Within r²SCAN, SrCaAlTaO₆ in I-4, tetragonal is found to have a unit cell volume (20 atoms) of 229.2 Å³.

Within r2SCAN+rVV10, CaSnF₅ in P-1, triclinic is found to have a unit cell volume of 191.2 Å³ and a number of atoms in the cell of 14.

SnGeP₂ in I-42d, tetragonal was studied in SevenNet-l3i5 (machine-learned potential) (remark: doubtful: it relaxed to a cell whose proportions differ from the given one's by over 8%), where its unit cell volume equals 393.0 Å³, its number of formula units Z equals 4 and its volume per atom equals 24.57 Å³.

β-CoAl was studied in SevenNet-l3i5 (machine-learned potential), where its unit cell volume equals 23.26 Å³ and its number of formula units Z equals 1.

L12 LaSn3 in Pm-3m was studied in r²SCAN, where its unit cell volume equals 110.7 Å³, its number of formula units Z equals 1 and its volume per atom equals 27.67 Å³.

Within r²SCAN, LaY₃Al₄O₁₂ in Pm, monoclinic is found to have a unit cell volume of 207.8 Å³ and a number of formula units Z of 1.

Within LDA, TlGa₂P₃ in I-4m2, tetragonal is found to have a unit cell volume of 261.6 Å³, a number of atoms in the cell of 12 and a volume per atom of 21.80 Å³.

RbAgIn₂Br₈ in P-1, triclinic was studied in GGA-PBEsol, where its unit cell volume equals 369.5 Å³, its number of formula units Z equals 1 and its volume per atom equals 30.79 Å³.

Sm₆Bi₂O₇ in P-4m2, tetragonal was studied in r2SCAN+rVV10, where its unit cell volume equals 295.8 Å³ and its number of atoms in the cell equals 15.

cubic double perovskite Sr₂AlTaO₆ was studied in GGA-PBEsol, where its unit cell volume equals 472.2 Å³ and its number of formula units Z equals 4.

α-P₄S₄ was studied in r2SCAN+rVV10, where its unit cell volume (32 atoms) equals 741.8 Å³.

Within EAM (force field), Pd in Fm-3m is found to have a unit cell volume of 58.88 Å³ and a number of atoms in the cell of 4.

ScPt2Zn in Fm-3m was studied in r²SCAN, where its unit cell volume (16 atoms) equals 253.6 Å³.

Within MACE-MPA-0 (machine-learned potential), cubic inverse perovskite Ca₃GeO is found to have a unit cell volume of 109.3 Å³ and a number of formula units Z of 1.

Ni₄Ag₅ in I4/mmm, tetragonal was studied in r2SCAN+rVV10, where its unit cell volume (Z = 2) equals 254.3 Å³ and its volume per atom equals 14.13 Å³.

Within r2SCAN+rVV10, Zn2(BO3)(OH) in P21 is found to have a unit cell volume of 177.9 Å³ and a number of formula units Z of 2.

Within r²SCAN, ordered W₀.₇₅Mo₀.₂₅ in Immm, orthorhombic is found to have a unit cell volume of 126.8 Å³ and a number of atoms in the cell of 8.

Within GGA-PBEsol, LaCu₂Ge₂ in I4/mmm, tetragonal is found to have a unit cell volume of 175.8 Å³ and a number of formula units Z of 2.

Within r²SCAN, Ba₄Se₃Te in I4/mmm, tetragonal is found to have a unit cell volume of 617.4 Å³, a number of formula units Z of 2 and a volume per atom of 38.59 Å³.

Within GGA-PBEsol, Sc₇Ga₅Ge₆O₃₀ in P1, triclinic is found to have a unit cell volume of 575.3 Å³ and a number of atoms in the cell of 48.

Within r²SCAN, RuAgP in P4/nmm, tetragonal is found to have a unit cell volume (Z = 2) of 94.02 Å³ and a volume per atom of 15.67 Å³.

LaAuSn in F-43m, cubic was studied in LDA, where its unit cell volume (Z = 4) equals 319.3 Å³.

Within revPBE+D3(BJ), NaAlSSe in R3m, rhombohedral is found to have a unit cell volume (hexagonal axes, 12 atoms) of 295.2 Å³ and a volume per atom of 24.60 Å³.

Within SevenNet-0 (machine-learned potential), Cd₄Hf₃SnO₁₂ in P-1, triclinic is found to have a unit cell volume (Z = 1) of 254.6 Å³ and a volume per atom of 12.73 Å³.